First-principles data

[HSE06 + spin-orbit coupling] RbZnBe3F9 (#188), electrons as charge carriers: thermoelectric power (TEP) at 300 K with doping of 1e+18 per cubic centimetre = -430 μV K⁻¹, thermoelectric power (TEP) at 300 K with doping of 1e+19 per cubic centimetre = -236 μV K⁻¹, thermoelectric power (TEP) at 300 K with doping of 1e+20 per cubic centimetre = -78 μV K⁻¹
[HSE06 + spin-orbit coupling] ordered CdTe0.5Se0.5 (#115), hole transport: thermoelectric power (TEP) at 300 K with doping of 1e+18 per cubic centimetre = 414 μV K⁻¹, thermoelectric power (TEP) at 300 K with doping of 1e+19 per cubic centimetre = 237 μV K⁻¹, thermoelectric power (TEP) at 300 K with doping of 1e+20 per cubic centimetre = 114 μV K⁻¹, thermoelectric power (TEP) at 300 K with doping of 1e+21 per cubic centimetre = 33 μV K⁻¹
[HSE06 + spin-orbit coupling] Ba2SiS4 (#11), hole transport: thermoelectric power (TEP) at 300 K with doping of 1e+18 per cubic centimetre = 613 μV K⁻¹, thermoelectric power (TEP) at 300 K with doping of 1e+19 per cubic centimetre = 416 μV K⁻¹, thermoelectric power (TEP) at 300 K with doping of 1e+20 per cubic centimetre = 222 μV K⁻¹, thermoelectric power (TEP) at 300 K with doping of 1e+21 per cubic centimetre = 58 μV K⁻¹
[r2SCAN + spin-orbit coupling] beta-Zn2V2O7 (C2/m), electrons: thermoelectric power (TEP) at 300 K with doping of 1e+18 per cubic centimetre = -648 μV K⁻¹, thermoelectric power (TEP) at 300 K with doping of 1e+19 per cubic centimetre = -452 μV K⁻¹, thermoelectric power (TEP) at 300 K with doping of 1e+20 per cubic centimetre = -274 μV K⁻¹, thermoelectric power (TEP) at 300 K with doping of 1e+21 per cubic centimetre = -143 μV K⁻¹
[HSE06 + spin-orbit coupling] Sr3YRhO6 (#167), electrons as charge carriers: thermoelectric power (TEP) at 300 K with doping of 1e+18 per cubic centimetre = -750 μV K⁻¹, thermoelectric power (TEP) at 300 K with doping of 1e+19 per cubic centimetre = -552 μV K⁻¹, thermoelectric power (TEP) at 300 K with doping of 1e+20 per cubic centimetre = -354 μV K⁻¹, thermoelectric power (TEP) at 300 K with doping of 1e+21 per cubic centimetre = -163 μV K⁻¹
[HSE06 + spin-orbit coupling] MgAsS3 (#12), electrons as charge carriers: thermoelectric power (TEP) at 300 K with doping of 1e+18 per cubic centimetre = -565 μV K⁻¹, thermoelectric power (TEP) at 300 K with doping of 1e+19 per cubic centimetre = -368 μV K⁻¹, thermoelectric power (TEP) at 300 K with doping of 1e+20 per cubic centimetre = -180 μV K⁻¹, thermoelectric power (TEP) at 300 K with doping of 1e+21 per cubic centimetre = -57 μV K⁻¹
[r2SCAN + spin-orbit coupling] CaSnO3 (#74), electrons as charge carriers: thermoelectric power (TEP) at 300 K with doping of 1e+18 per cubic centimetre = -371 μV K⁻¹, thermoelectric power (TEP) at 300 K with doping of 1e+19 per cubic centimetre = -183 μV K⁻¹, thermoelectric power (TEP) at 300 K with doping of 1e+20 per cubic centimetre = -54 μV K⁻¹
[HSE06 + spin-orbit coupling] Cs2B12H12 (#202), electrons as charge carriers: thermoelectric power (TEP) at 300 K with doping of 1e+18 per cubic centimetre = -422 μV K⁻¹, thermoelectric power (TEP) at 300 K with doping of 1e+19 per cubic centimetre = -230 μV K⁻¹, thermoelectric power (TEP) at 300 K with doping of 1e+20 per cubic centimetre = -78 μV K⁻¹
[r2SCAN + spin-orbit coupling] monoclinic Cu2GeS3 (Cc), holes (remark: The undoped crystal's own electrons and holes change the coefficient by 10 μV/K or more up to 10¹⁹ per cm³ at 600 K and up to 10¹⁹ at 900 K, and the second set's often at heavier doping and lower temperature too. Those values, of which some even have their sign reversed, hang on the gap, and on giving electrons and holes the same relaxation time. r2SCAN usually makes a gap too narrow. HSE06 gives these bands a gap of 1.20 eV): thermoelectric power (TEP) at 300 K with doping of 1e+18 per cubic centimetre = 559 μV K⁻¹, thermoelectric power (TEP) at 300 K with doping of 1e+19 per cubic centimetre = 363 μV K⁻¹, thermoelectric power (TEP) at 300 K with doping of 1e+20 per cubic centimetre = 188 μV K⁻¹, thermoelectric power (TEP) at 300 K with doping of 1e+21 per cubic centimetre = 74 μV K⁻¹
[HSE06 + spin-orbit coupling] SrNb2O3(PO4)2 (#166), electrons as charge carriers: thermoelectric power (TEP) at 300 K with doping of 1e+18 per cubic centimetre = -512 μV K⁻¹, thermoelectric power (TEP) at 300 K with doping of 1e+19 per cubic centimetre = -316 μV K⁻¹, thermoelectric power (TEP) at 300 K with doping of 1e+20 per cubic centimetre = -139 μV K⁻¹, thermoelectric power (TEP) at 300 K with doping of 1e+21 per cubic centimetre = -128 μV K⁻¹
[r2SCAN + spin-orbit coupling] SnO(SO4) (#15), electrons as charge carriers: thermoelectric power (TEP) at 300 K with doping of 1e+18 per cubic centimetre = -432 μV K⁻¹, thermoelectric power (TEP) at 300 K with doping of 1e+19 per cubic centimetre = -239 μV K⁻¹, thermoelectric power (TEP) at 300 K with doping of 1e+20 per cubic centimetre = -84 μV K⁻¹, thermoelectric power (TEP) at 300 K with doping of 1e+21 per cubic centimetre = -22 μV K⁻¹
[r2SCAN + spin-orbit coupling] ordered Hg0.5Cd0.5Se (#8), hole transport (remark: The undoped crystal's own electrons and holes change the coefficient by 10 μV/K or more up to 10¹⁹ per cm³ at 300 K, up to 10¹⁹ at 600 K and up to 10²⁰ at 900 K, and the second set's often at heavier doping and lower temperature too. Those values, of which some even have their sign reversed, hang on the gap, and on giving electrons and holes the same relaxation time. r2SCAN usually makes a gap too narrow. HSE06 gives these bands a gap of 0.54 eV): thermoelectric power (TEP) at 300 K with doping of 1e+18 per cubic centimetre = 71 μV K⁻¹, thermoelectric power (TEP) at 300 K with doping of 1e+19 per cubic centimetre = 288 μV K⁻¹, thermoelectric power (TEP) at 300 K with doping of 1e+20 per cubic centimetre = 129 μV K⁻¹, thermoelectric power (TEP) at 300 K with doping of 1e+21 per cubic centimetre = 51 μV K⁻¹